Calculated properties

DFT-r2SCAN run on Sc2MgSnN (space group P4/mmm) finished: single-crystal elastic constant C11 = 218 GPa, single-crystal elastic constant C12 = 58.7 GPa, single-crystal elastic constant C13 = 60.0 GPa, single-crystal elastic constant C33 = 161 GPa, single-crystal elastic constant C44 = 90.6 GPa, single-crystal elastic constant C66 = 74.1 GPa
DFT-r2SCAN run on ZnAl2Se2S2 (space group Pm) finished: mh* (∥ b) = 0.51 m_0, effective mass of holes in the a direction = 4.3 m_0
DFT-r2SCAN run on Lu2Co3Si5 (space group C2/c) finished: single-crystal elastic constant C46 = -7.8 GPa
DFT-r2SCAN run on wurtzite-derived Mg2PN3 finished: maximum polar LO phonon wavenumber = 1123 cm⁻¹
r²SCAN+SOC run on InGaAlSb3 (space group Imm2) (remark: The undoped crystal's own electrons and holes change the coefficient by 10 μV/K or more up to 10¹⁸ per cm³ at 600 K and up to 10¹⁹ at 900 K, and the second set's often at heavier doping and lower temperature too. Those values, of which some even have their sign reversed, hang on the gap, and on giving electrons and holes the same relaxation time. r2SCAN usually makes a gap too narrow. HSE06 gives these bands a gap of 0.72 eV) finished: thermoelectric power of the undoped crystal parallel to the a axis at 300 K = -557 μV K⁻¹, thermoelectric power of the undoped crystal parallel to the a axis at 600 K = -333 μV K⁻¹, thermoelectric power of the undoped crystal parallel to the a axis at 900 K = -266 μV K⁻¹, intrinsic Sbb(300 K) = -491 μV K⁻¹, intrinsic Sbb(600 K) = -260 μV K⁻¹, intrinsic Sbb(900 K) = -191 μV K⁻¹
DFT-r2SCAN run on HfAu4Zn2 (space group R-3m) finished: absorption cross section per unit volume of a small sphere in water from 400 to 700 nm = 22 μm²/μm³, absorption cross section per unit volume of a small sphere in water from 700 to 1350 nm = 3.9 μm²/μm³
DFT-r2SCAN run on Zr5Sn3Sb (space group P63/mcm) finished: 4d-projected electron count per Zr site in the occupied bands = 3.2, occupied Zr 4d band center relative to the Fermi level = -1.84 eV, 5s-projected electron count per Sn site in the occupied bands = 1.3, occupied Sn 5s band center relative to the Fermi level = -7.82 eV, 5p-projected electron count per Sn site in the occupied bands = 3.0, occupied Sn 5p band center relative to the Fermi level = -2.62 eV
DFT-r2SCAN run on NaScBi2O6 (space group R3), +3% biaxial strain in the (0001) plane, other dimensions held (remark: doubtful) finished: mean high-frequency relative permittivity = 6.226, long-wavelength index of refraction (isotropic average) = 2.495
r²SCAN+rVV10 run on Ag(001) on top of Ca-terminated CaTiO3(010) (remark: this method failed a lab check: a work of adhesion's change between two substrates) finished: work of separation = 0.76 J/m2, work of adhesion (capped at twice the metal surface energy) = 0.76 J/m2, wetting angle θ = 114 °
DFT-PBEsol run on ZrScCu2Si2 (space group Pmn21), 2 + 2 superlattice finished: N(E) within ~0.4 eV of EF = 0.467 states/eV per atom
DFT-r2SCAN run on Zr2Fe3Ru (space group P63/mmc) finished: formation energy from the elements = -0.3 eV atom⁻¹
r²SCAN+rVV10 run on rhombohedral InSe(0001) on top of trigonal BaMg2Bi2(0001) finished: work of separation = 0.35 J/m2, shortest film–substrate distance = 2.97 angstrom
DFT-r2SCAN run on La4RhGe (space group C2/c) finished: CIELAB lightness L* = 79, CIE a* = -1, CIELAB b* = 4, chroma (C*ab) = 4
DFT-r2SCAN run on Tc3Pt (space group P63/mmc) finished: (ρλ)_max (worst transport axis) = 14.8 ×10⁻¹⁶ Ω m²
r²SCAN+SOC run on TmMgSn (space group I4/mmm), hole transport (remark: The undoped crystal's own electrons and holes change the coefficient by 10 μV/K or more up to 10²⁰ per cm³ at 300 K, up to 10²¹ at 600 K and up to 10²¹ at 900 K, and the second set's often at heavier doping and lower temperature too. Those values hang on the overlap, and on giving electrons and holes the same relaxation time. r2SCAN can close a real gap. In the DFT code and without spin-orbit coupling, HSE06 gives these bands no gap) finished: S (600 K, doping 1e+18 cm⁻³) = 4 μV K⁻¹, S (600 K, doping 1e+19 cm⁻³) = 4 μV K⁻¹, S (600 K, doping 1e+20 cm⁻³) = 4 μV K⁻¹, S (600 K, doping 1e+21 cm⁻³) = 6 μV K⁻¹
DFT-r2SCAN run on LaIr2SnSb (space group P4/nmm) finished: La-5d N(EF) per eV per La atom = 0.59, La-4f N(EF) per eV per La atom = 0.085, Ir-5d N(EF) per eV per Ir atom = 0.51, Sn-5s N(EF) per eV per Sn atom = 0.026, Sn-5p N(EF) per eV per Sn atom = 0.25, Sb-5s N(EF) per eV per Sb atom = 0.028
r²SCAN+rVV10 run on BaSr2Eu2Cl10 (space group I4/mmm) finished: shortest Eu–Cl distance = 3.00 angstrom, shortest Sr–Cl distance = 3.02 angstrom, shortest Ba–Cl distance = 3.11 angstrom
DFT-r2SCAN run on tetragonal SiS2 (space group I-42d) finished: Si-projected ⟨ωph⟩ = 389 cm⁻¹, S-projected ⟨ωph⟩ = 264 cm⁻¹
r²SCAN+U and HSE06 run on BaFe2O4 (space group Cmc21) (remark: signs depend on the cell's orientation) finished: piezoelectric coefficient d15 = -0.4 pC/N, piezoelectric coefficient d24 = 0.2 pC/N, piezoelectric coefficient d31 = -0.3 pC/N, piezoelectric coefficient d32 = -4.7 pC/N, piezoelectric coefficient d33 = 8.6 pC/N
DFT-r2SCAN run on LaAu3In (space group Cmcm) finished: formation energy from the elements = -0.6 eV atom⁻¹
DFT-r2SCAN run on AlCrS3 (space group Pnma) finished: avg. spin mag. moment per Cr (own + induced) = 3 μ_B
r²SCAN+rVV10 run on rhombohedral GeTe(11-20) on top of monoclinic As2Te3(201) finished: work of separation = 0.34 J/m2, shortest film–substrate distance = 2.94 angstrom, interface dipole Δ = 0.26 eV
DFT-r2SCAN run on La4CoNi3 (space group Pmm2) finished: G-modulus = 12.3 GPa, Young's modulus = 34.2 GPa, Poisson's ratio = 0.39, volumetric mass density = 7.24 g cm⁻³, bulk modulus (K) = 47.8 GPa, universal anisotropy index A^U = 2.8
r²SCAN+rVV10 run on Li2Ca3Cl8 (space group Cmce) finished: splitting of the top two valence bands = 0.00 eV